crystal; symmetry; case; method; remark; result
orthorhombic RuPO4; Cmcm, No. 63; -; DFT-r2SCAN; -; "energy above hull 35 meV/atom; cohesive energy 5.23 eV/atom; density 4.97 g/cm³"
rhombohedral intermetallic ZrFe3; R3m, No. 160; -; DFT-r2SCAN; -; "largest atomic moment 3.16 μB; magnetisation 1.28 T; size of the spin polarisation at Fermi level 3 %; lead of parallel spins over the best other order 71.1 meV per magnetic atom"
CaRuCu; Imma; -; DFT-r2SCAN; -; "absorption of a small sphere in water (400 to 700 nm) 16 μm²/μm³; absorption of a small sphere in water (700 to 1350 nm) 4.1 μm²/μm³"
Ga0.875Al0.125N–Ga0.4375Al0.5625N heterointerface, strained to Ga0.875Al0.125N (0001); -; -; HSE06 + spin-orbit coupling; -; "electron barrier from the first layer into the second 0.510 eV; calculated first layer's gap 3.489 eV; calculated second layer's gap 4.275 eV"
tetragonal Rb2BeO2 (rubidium beryllium oxide); I4/mmm, No. 139; -; BEEF-vdW; -; "hole mass (harmonic mean over directions) 2.699 m_e; shear modulus (Hill average) 9.83 GPa; Young's modulus (Hill average) 26.02 GPa; elastic constant C11 36.87 GPa; elastic constant C12 13.28 GPa"
tetragonal BiAl2S4 (bismuth aluminum sulfide); P4/nnc, No. 126; -; r2SCAN + spin-orbit coupling; -; "valence spin splitting 0.00 meV; valence spin splitting coefficient α 0.00 eV Å; conduction spin splitting 0.00 meV; conduction spin splitting coefficient α 0.00 eV Å"
Cr on AlAs(001); -; -; DFT-r2SCAN; -; interface energy 1.95 J/m²
tetragonal NaZn2AlTe4 (sodium zinc aluminum telluride); I-42m, No. 121; -; r2SCAN+rVV10; -; calculated least direct gap with spin-orbit coupling 1.50 eV
cubic intermetallic LuNi4Cd(111); F-43m, No. 216; Cd-terminated, with Ni beneath and, on the other side, terminated by 3 Ni, with Lu beneath; DFT-r2SCAN; -; "mean surface energy 1.94 J/m²; mean tensile surface stress averaged over directions 1.3 N/m"
rhombohedral RbCuRu2O8 (rubidium copper ruthenium oxide); R-3, No. 148; -; DFT-r2SCAN; -; magnetic moment 0.2 μB per atom
BaCuSiTe3; Pc; -; phonons at Γ and the response to a field (r2SCAN+rVV10); -; "static permittivity, as AMSET was given it 11.9; polar phonon's effective energy 14 meV"
monoclinic LiAg5F6 (lithium silver fluoride); C2/m, No. 12; -; r2SCAN + spin-orbit coupling; -; "valence spin splitting 0.00 meV; valence spin splitting coefficient α 0.00 eV Å; conduction spin splitting 0.00 meV; conduction spin splitting coefficient α 0.00 eV Å"
rhombohedral Y2(CN2)3; R-3c, No. 167; negative charge carriers (e⁻); HSE06 + spin-orbit coupling; -; "Seebeck coefficient at 900 K (doping 1e+18 per cm³) -797 μV/K; Seebeck coefficient at 900 K (doping 1e+19 per cm³) -599 μV/K; Seebeck coefficient at 900 K (doping 1e+20 per cm³) -401 μV/K; Seebeck coefficient at 900 K (doping 1e+21 per cm³) -205 μV/K"
monoclinic intermetallic PaRuZn2; P21/m, No. 11; -; DFT-r2SCAN; -; "quadrupole coupling size (Zn) 7.21 MHz; highest NQR line (Zn) 2.00 MHz"
orthorhombic BiMg2VO6 (bismuth magnesium vanadium oxide); Cmcm, No. 63; -; DFT-r2SCAN; -; "electron density of states mass 3.3 m_e; effective density of conduction states at 300 K 1.5e+20 per cm³; distance to the next conduction band 0.22 eV; hole mass 2.7 m_e; hole density of states mass 4.5 m_e; effective density of valence states at 300 K 2.4e+20 per cm³"
HoBi2O4Cl; P4/mmm; -; DFT-r2SCAN; -; "electron density of states mass 0.29 m_e; effective density of conduction states at 300 K 4e+18 per cm³; distance to the next conduction band 2.29 eV; hole mass 1.1 m_e; hole density of states mass 2.0 m_e; effective density of valence states at 300 K 7.1e+19 per cm³"
tetragonal Ba6As3O2; I4/mmm, No. 139; -; r2SCAN+rVV10; -; states at the Fermi level 0.60 per eV per atom
Y2AsSb; P3m1; at 3 GPa; DFT-r2SCAN; -; "lattice constant a 4.158 Å; lattice constant c 14.20 Å; density 5.849 g/cm³; mean distance to the nearest neighbour 2.957 Å; shortest distance from As to its first shell of neighbours 2.882 Å; longest distance from As to its first shell of neighbours 2.970 Å"
Bi2Pt2O7; Fd-3m; O vacancy, site 8a at 0.12 0.12 0.12; DFT-HSE06; further charges may be stable; "transition level above valence band (+2/+1) 1.71 eV; transition level below conduction band (+2/+1) 0.38 eV"
orthorhombic Sr2SiO4(210); Pnma, No. 62; -; DFT-r2SCAN; -; surface energy 0.9 J/m²
tetragonal intermetallic LaNb2Al4; I4/mmm, No. 139; -; DFT-r2SCAN; -; formation energy -0.4 eV per atom
hexagonal intermetallic Au2Ga2Sn(10-10); P63/mmc, No. 194; -; DFT-r2SCAN; -; surface energy 0.7 J/m²
Mo on InP(110); -; -; DFT-r2SCAN; -; interface energy 1.17 J/m²
orthorhombic Ni8Si2As; Immm, No. 71; -; DFT-r2SCAN; -; "states at the Fermi level per eV per atom of its element (Ni 3d) 0.50; states at the Fermi level per eV per atom of its element (Si 3p) 0.18; states at the Fermi level per eV per atom of its element (As 4s) 0.029; states at the Fermi level per eV per atom of its element (As 4p) 0.39"